Computed values

When K2SBr6 (Fm-3m) is calculated with HSE06, the unit-cell volume is 1135 Å³ and the number of formula units Z is 4.